DFT results

NiTe$_2$O$_5$ (Pnma), temperature: 300 by Boltzmann equation in r2SCAN+U → mean width of the phonons, as a share of their frequency, in r2SCAN+U at 300 K 3.0 %, share of the lattice thermal conductivity that is tunnelling between modes in r2SCAN+U at 300 K 24 %
SiS2-type beryllium chloride by rev-vdW-DF2 (remark: without LO-TO splitting) → highest zone-center phonon frequency 677 cm⁻¹